DFT results

Y2Ni2Cu (space group Immm) | r²SCAN | Y 4d orbital occupancy per atom 2.2 | centre of gravity of the occupied Y 4d states with respect to the Fermi energy -2.24 eV | Ni 3d orbital occupancy per atom 8.9 | centre of gravity of the occupied Ni 3d states with respect to the Fermi energy -1.89 eV | Cu 3d orbital occupancy per atom 9.7 | centre of gravity of the occupied Cu 3d states with respect to the Fermi energy -3.06 eV
Mo2Co3Cu (space group R-3m) | PBEsol | mass density 10.10 g/cc | mean nearest-neighbour distance 2.450 Å | cell parameter a 4.669 Å | unit-cell parameter c 11.29 Å | average nearest-neighbor distance at the 16-coordinate Mo site 2.756 Å
Ni3ZnAl2 (space group P4/mmm), lead dopant on an aluminum site, 1 out of 8 | r²SCAN+SOC | electronic density of states near the Fermi level (within about 0.4 eV) 0.487 states/eV per atom
Ti2TaMo6 (space group C2/m) | PET-MAD-S 1.6 (machine-learned potential) | min. optical phonon freq. at Γ (imag. as negative) 100.8 cm-1